hybrid DFT (HSE06) run on Mg2N3Ta (C2/c, no. 15) finished: calculated smallest direct gap = 3.44 eV, calculated SOC-corrected band gap = 2.66 eV, calculated Eg^dir (with SOC) = 3.44 eV
DFT (r2SCAN) run on Zr2NiSb2 (P63/mmc) finished: CIE L* = 75, a* value = -3, b* value = 3, C*ab = 4
r2SCAN+rVV10 run on Cmcm Ta3N5(110) grown on I41/amd ZrSiO4(110) finished: interfacial work of separation = 1.13 J m⁻², shortest nearest-neighbor distance across the interface = 2.08 Å, dipole-induced potential shift at the interface = -0.133 eV
DFT (PBEsol) run on Cl4Cs2O2U (C2/m, no. 12), biaxially strained by +1.5% in the (001) plane finished: wavenumber of the lowest-lying optical phonon at the Brillouin zone centre (negative if imaginary) = 32.41 cm^-1, mean electronic dielectric constant ε∞ = 2.950, directionally averaged long-wavelength refractive index = 1.718 [measured: unstrained Cl4Cs2O2U (C2/m): refractive index 1.614 (at 589 nm, least principal value)]
DFT (r2SCAN) run on tetragonal F6KSb (P42/mcm, no. 132) finished: electric field gradient Vzz at K = 0.44 ×10²¹ V/m², asymmetry parameter of the electric field gradient at K = 0.00, K quadrupolar coupling magnitude = 0.640 MHz, K NQR frequency ν_NQR (highest line) = 0.320 MHz, electric field gradient Vzz at Sb = -1.12 ×10²¹ V/m², asymmetry parameter of the electric field gradient at Sb = 0.34
DFT (r2SCAN) run on Mg3Ir4Sn (Im-3m) finished: mass per unit volume = 13.14 g/cm3, E_compound − E_competing phases = 11 meV atom⁻¹, atomisation energy per atom = 5.02 eV atom⁻¹, density of states at the Fermi level = 0.29 per eV per atom
DFT (r2SCAN) run on BrC2CsN2Ni (I4/mmm, no. 139), neutral C-on-N antisite defect, 28-atom host supercell (remark: doubtful: the result may have an error that comes from the set-up or the analysis) finished: average displacement of first-nearest-neighbor atoms away from the defect site = -0.136 Å, maximum host-atom displacement = 0.200 Å
DFT (r2SCAN) run on Co3Hf4Ir (R-3m, no. 166) finished: N(EF) = 0.40 per eV per atom
DFT (r2SCAN) run on AgCa3In12 (P4/mmm, no. 123) finished: cell volume per atom = 25.1 Å³/atom
DFT (r2SCAN) run on Ti2Ni2Pt2ZnAl (P-4m2) finished: N(EF) = 0.70 per eV per atom
DFT (r2SCAN) run on CFe2Zn2 (P-3m1, no. 164) finished: mass per unit volume = 7.53 g/cm3, E_compound − E_competing phases = 126 meV atom⁻¹, atomisation energy per atom = 3.87 eV atom⁻¹, density of states at the Fermi level = 0.25 per eV per atom
DFT (r2SCAN) run on Cu2FeS4Sn (P-42m, no. 111) finished: asymmetry parameter of the electric field gradient at Sn = 0.00, electric field gradient Vzz at S = 10.4 ×10²¹ V/m², asymmetry parameter of the electric field gradient at S = 0.00, S quadrupolar coupling magnitude = 17.5 MHz, S NQR frequency ν_NQR (highest line) = 8.74 MHz